CaH2P2O7 (C2/c), N on O's site, site 4e at 0 0.53 0.25 / r²SCAN with HSE06 band edges / transition level above valence band (+3/+2): 0.81 eV / transition level below conduction band (+3/+2): 6.89 eV / transition level above valence band (0/-1): 2.72 eV / transition level below conduction band (0/-1): 4.98 eV
a-Al₀.₄O₀.₆, point defect As_Al, mean of the individual site values / r²SCAN (remark: the same calculation in HSE06 failed its lab check; a learned potential made the glass) / transition level above valence band (+2/+1): 1.52 eV / transition level above valence band (+1/0): 0.99 eV / transition level above valence band (0/-1): 3.69 eV / transition level above valence band (+2/0): 1.25 eV